First-principles data

According to r2SCAN meta-GGA, the Sr-Ni-Pt-Ga compound Sr2NiPt3Ga4 in P-4m2, #115 has a reflectance (450 nm) of 58 %, a reflectance (550 nm) of 62 %, a reflectance (633 nm) of 66 % and a reflectance (650 nm) of 66 %.
According to PBEsol+DMFT at 600 K with a fixed double counting, paramagnetic, the Co-Pd compound Co4Pd in C2/c, #15 (double counting: fixed, bands: pbesol, kelvin: 600) has a paramagnet's gap by DMFT of 0.0 eV, a mass enhancement by DMFT of 2.36, an electronic heat capacity coefficient γ by DMFT, per formula unit of 86.5 mJ/(mol K²), a paramagnet's largest lasting local moment along one axis by DMFT of 0.95 μB and a largest instantaneous local moment along one axis by DMFT of 1.68 μB.
At the r2SCAN meta-GGA level, the Ca-Mg-In compound Ca5Mg4In4 in I4/m, #87 shows a hydrostatic bulk modulus of 35.7 GPa.
At the HSE06 hybrid DFT level, the Sc-Hf-Al compound ScHfAl in P4/nmm, #129 shows a lowest optical phonon at the zone centre (negative if imaginary) of 54.84 cm⁻¹.
At the r2SCAN+U level, NaZnCrCl6 in P-31c shows a mean Bader basin volume (Na) of 9.6 Å³, a mean Bader basin volume (Zn) of 10.3 Å³, a mean Bader basin volume (Cr) of 9.1 Å³ and a mean Bader basin volume (Cl) of 29.2 Å³.
At the HSE12s level, the Sc-Au-Cu-Cd compound Sc4AuCu2Cd in R-3m, #166 shows a volume of 19 Å³/atom.
At the r2SCAN meta-GGA level, indium chromium selenide (InCr5Se8) in C2/m, #12 shows a shear modulus of 29.3 GPa, a Young's modulus of 74.0 GPa, a Poisson ratio of 0.26, a density of 5.51 g/cm³, a hydrostatic bulk modulus of 50.5 GPa and a universal anisotropy index of 0.46.
According to r2SCAN meta-GGA, the Sc-Mg-Pd-Ga compound ScMg2Pd2Ga in Pmc21, #26 has a states at the Fermi level of 0.45 per eV per atom.
At the HSE06 hybrid DFT level, Va_Zn[0] in Ca-La-Zn-Ga compound Ca2LaZn2Ga2 in R-3m, #166 (28-atom host supercell, chemical potentials taken from the elemental phases) (remark: doubtful: it includes the strain energy of another functional's geometry) shows a formation energy of 1.4 eV.
At the r2SCAN+rVV10 level, InSb2Se3S3 in Cm, #8 shows a computed band gap of 0.0 eV.
According to r2SCAN meta-GGA, the Sr-Ir-In compound SrIrIn2 in Cmcm, #63 has a field gradient Vzz (Sr) of -6.96 ×10²¹ V/m², a field gradient's asymmetry (Sr) of 0.92, a quadrupole coupling size (Sr) of 51.3 MHz, a highest NQR line (Sr) of 7.94 MHz, a field gradient Vzz (In) of 10.9 ×10²¹ V/m² and a field gradient's asymmetry (In) of 0.21.
According to r2SCAN meta-GGA, the (10-11) surface plane of Sc-Pd-Cu-Ga compound Sc4Pd2CuGa in R-3m, #166 (terminated by a half layer of Cu, with Sc beneath) has an outer atoms move out from slab middle (Cu) of -0.31 Å.
At the r2SCAN meta-GGA level, the (110) surface of La2Sc2O5 in Imma (ending in half a plane of ScO over LaO) shows a surface energy of 1.2 J/m2.
According to r2SCAN+rVV10, Zr3TeCl7 in P-3m1 has a density of 3.68 g/cm³, an energy above competing phases of -8 meV/atom and a cohesive energy of 4.66 eV/atom.
At the r2SCAN meta-GGA level, Sr2Au4Ga3Al in P-4m2 shows a permittivity at 633 nm (ε1) of -9.8 and a permittivity at 633 nm (ε2) of 23.
At the r2SCAN meta-GGA level, Sr4(CN2)N2 in Pnma shows a rms displacement along one axis at 0 K (Sr) of 0.042 Å, a rms displacement along one axis at 0 K (C) of 0.064 Å and a rms displacement along one axis at 0 K (N) of 0.072 Å.
According to rVV10, Ga8TeSe7 in P3m1 (-0.75% uniaxial strain along [11-20]) has a lowest optical phonon at the zone centre (negative if imaginary) of 11.78 cm⁻¹.
At the r2SCAN+U level, cesium manganese fluoride (CsMnF4) in P4/n, #85 shows an other spins edge below the valence band top of 2.30 eV and an other spins edge above the conduction band bottom of 1.77 eV.
According to HSE06 hybrid DFT, RbHS2O7 in P21/c has a computed least direct gap of 7.48 eV and a computed band gap with spin-orbit coupling of 7.48 eV.
According to r2SCAN meta-GGA, strontium cobalt silicide (SrCo3Si2) in P6/mmm, #191 has a bulk modulus of 145 GPa.
At the r2SCAN meta-GGA level, Ga_Fe (site 4 of 4) in iron germanide (Fe13Ge3) in Pm-3m, #221 (1 in every 26 substituted) (remark: doubtful) shows a net spin moment of the cell of 63.23 μB.
At the r2SCAN meta-GGA level, Ba2HoSbO6 in Fm-3m, #225 shows a mean longitudinal polar phonon of 56 meV.
According to r2SCAN meta-GGA, strontium magnesium zinc fluoride (SrMg2ZnF8) in Cmmm, #65 has an electron mass (along c) of 0.54 m_e, an electron mass (along a) of 0.55 m_e and an electron mass (along b) of 0.57 m_e.
According to r2SCAN+rVV10, strontium aluminum fluoride (SrAl2F8) in Cmmm, #65 has a density of 3.21 g/cm³, an energy above competing phases of 54 meV/atom and a cohesive energy of 5.48 eV/atom.